Calculated properties

| Formula | Symmetry | System | Functional | Remark | Result |
|---|---|---|---|---|---|
| lithium scandium neptunium selenide (Li₄Sc₃NpSe₈) | R-3m | - | r²SCAN | - | volume per atom 21.7 Å3/atom |
| intermetallic PtAgAu₂ | P4/mmm | - | r²SCAN | - | calculated band gap 0.00 eV |
| intermetallic Ru₂Co₃Al₅ | P4/mmm | - | r²SCAN | - | volume per atom 12.1 Å3/atom |
| intermetallic MgCoZn₁₂ | C2/m | - | r²SCAN | - | bulk modulus K 92 GPa |
| PbTl₂TeCl₂ | I4/mmm | - | r²SCAN+rVV10 | - | volume per atom 33.0 Å3/atom |
| rubidium sodium thulium fluoride (RbNa₂TmF₆) | R3 | O dopant on a F site, 9b position, fractional coordinates 0.01, 0.34, 0.13, optimal growth conditions for forming the defect | r²SCAN with HSE06 band edges | - | charge-state +2 formation energy (EF at the VB maximum) -0.90 eV; charge-state +1 formation energy (EF at the VB maximum) 0.05 eV; charge-state 0 formation energy (EF at the VB maximum) 1.76 eV; charge-state -1 formation energy (EF at the VB maximum) 6.53 eV |
| Tl2Zr3OF12 | R-3m | - | HSE | - | calculated Eg (direct) 5.71 eV; bandgap calculated with spin–orbit coupling (SOC) 5.63 eV; calculated spin-orbit-corrected direct band-gap energy 5.69 eV |
| PdSe₂O₅ | C2/c | - | r²SCAN+rVV10 | - | electric field gradient Vzz at Se -38.8 ×10²¹ V/m²; electric field gradient asymmetry η at the selenium nucleus 0.34 |
| monolayer WSSe (Se side down)/Mg(0001) | - | - | r²SCAN+rVV10 with HSE06 band edges | this method failed a lab check: a barrier's change between two contacts, against spectra | φBn 0.642 eV; φBp 1.288 eV |
| ZrGeTe | P4/nmm | electrons as charge carriers | r²SCAN+SOC | The undoped crystal's own electrons and holes change the coefficient by 10 μV/K or more up to 10²¹ per cm³ at 300 K, up to 10²¹ at 600 K and up to 10²¹ at 900 K, and the second set's often at heavier doping and lower temperature too. Those values, of which some even have their sign reversed, hang on the overlap, and on giving electrons and holes the same relaxation time. r2SCAN can close a real gap. HSE06 gives these bands no gap | Seebeck coefficient α for a doping density of 1e+21/cm³ at 300 K 2 μV K⁻¹ |
| intermetallic Rh₃Co₄(11-20) surface | R3m | film thickness 3.9 Å | GGA-PBEsol | - | net magnetic moment μ 1.14 μB per atom |
| lithium magnesium gallium fluoride (LiMgGaF₆) | P4₂nm | - | r²SCAN0 | - | calculated band gap 10.34 eV |
| intermetallic Sr₂Ag₉Zn₆ | P6/mmm | - | r²SCAN | - | ε1 at 633 nm -13; absorptive part ε2 of the complex permittivity for 633 nm light 10 |
| sodium chromium iridium sulfide (Na₄CrIr₃S₈) | R-3m | - | r²SCAN | - | Curie–Weiss temperature -62 K |
| WO₈P₂ | C2/m | C dopant on an O site, Wyckoff position 8j (0.11, 0.26, 0.11) | r²SCAN+rVV10 with HSE06 band edges | further charges may be stable | zero-phonon energy for hole capture at a centre of charge +1 2.22 eV; relaxation energy for hole capture in charge state +1 1.80 eV; average phonon energy for hole capture in charge state +1 61 meV; classical activation energy for non-radiative capture of a hole by the defect with charge +1 0.02 eV |
| Pt5GaSi | P4/mmm | - | r²SCAN | - | electric field gradient Vzz at Ga 0.28 ×10²¹ V/m²; electric field gradient asymmetry η at the gallium nucleus 0.00; absolute value of the nuclear quadrupole coupling constant of gallium 1.16 MHz; highest Ga NQR frequency 0.581 MHz; electric field gradient asymmetry η at the silicon nucleus 0.00 |
| Mg2Au2Zn | P4/mbm | - | r²SCAN | - | absolute value of the nuclear quadrupole coupling constant of zinc 24.0 MHz; highest Zn NQR frequency 7.19 MHz |
| Ti8FeCoRh2 | I4/mmm | - | SOGGA11 | - | density of states N(E) averaged over approximately EF ± 0.4 eV 1.022 states/eV per atom; energy relative to the composition-weighted average of Ti₄CoRh and Ti₄FeRh in their P4/mmm forms 0.215 meV per atom |
| Bi₂O₃ (bismuth oxide) | P2₁/c | at T = 300 K | r²SCAN | - | lattice thermal conductivity along the a axis 0.81 W m-1 K-1; LTC along the b-axis 1.2 W m-1 K-1; lattice thermal conductivity along the c axis 0.94 W m-1 K-1 |
| Sr2Pd2Ge | Fdd2 | (100) surface, ending in half a plane of Ge over Sr | r²SCAN | - | workfunction 2.95 eV |
| calcium neptunium sulfide (Ca₂NpS₄) | Pbam | - | r²SCAN | - | magnetization 0.20 T |
| BaSrMgSi2O7 | P21 | - | r²SCAN | - | position of the strongest infrared absorption band 981 cm⁻¹; highest infrared intensity among the vibrational modes 1435 km/mol; combined IR intensity of all vibrational modes 7012 km/mol; ωLO,max 1064 cm⁻¹ |
| silver magnesium manganese chloride (AgMgMnCl₆) | P-31c | - | r²SCAN+U | - | electric field gradient Vzz at Ag -1.47 ×10²¹ V/m²; electric field gradient asymmetry η at the silver nucleus 0.00; electric field gradient Vzz at Mg 0.15 ×10²¹ V/m²; electric field gradient asymmetry η at the magnesium nucleus 0.00; absolute value of the nuclear quadrupole coupling constant of magnesium 0.732 MHz; highest Mg NQR frequency 0.220 MHz |
| AgCrF6 | P-1 | - | r²SCAN+U | - | elastic constant C24 -6.6 GPa; elastic constant C25 12.2 GPa; elastic constant C26 -1.5 GPa; elastic constant C34 12.6 GPa; elastic constant C35 -6.9 GPa; elastic constant C36 -1.5 GPa |